CoNi7Ge4Si4 [Pm] | GGA-PBEsol | cell volume V (16 atoms): 198.7 Å³
Al<sub>3</sub>BSb<sub>2</sub>As<sub>2</sub> [Amm2] | HSE12s | cell volume V (Z = 2): 371.4 Å³
FeCo<sub>7</sub> [Pmmm] | MEAM (force field) | cell volume V (Z = 1): 89.43 Å³
MgZrSiO<sub>5</sub> [Cc] | r2SCAN meta-GGA | cell volume V (Z = 4): 393.1 Å³ | volume per atom: 12.28 Å³
Dy<sub>2</sub>Mn<sub>14</sub>In<sub>3</sub> [R-3] | GGA-PBE | cell volume V (hexagonal axes): 915.4 Å³ | number of formula units Z: 3
Sn<sub>2</sub>GeC [P-4m2] | PET-OMAD-S (machine-learned potential) | cell volume V (Z = 1): 86.52 Å³
Pb2Sb2STe4 [R3m] | DFT-LDA | cell volume V (hexagonal axes): 829.5 Å³ | number of atoms in the cell: 27
Ti<sub>6</sub>MoCu [Pmmm] | r2SCAN meta-GGA | cell volume V (8 atoms): 128.7 Å³
Cs<sub>2</sub>CaI<sub>2</sub>Cl<sub>2</sub> [I4/mmm] | r2SCAN meta-GGA | cell volume V (Z = 2): 576.5 Å³ | volume per atom: 41.18 Å³
Ti<sub>3</sub>Zr [Cmmm] | r2SCAN meta-GGA | cell volume V (8 atoms): 151.0 Å³ | volume per atom: 18.88 Å³
SnGe3 [P3m1] | PET-OMAD-S (machine-learned potential) | cell volume V (8 atoms): 205.3 Å³
FePt [P-6m2] | GGA-PBEsol | cell volume V (Z = 1): 26.97 Å³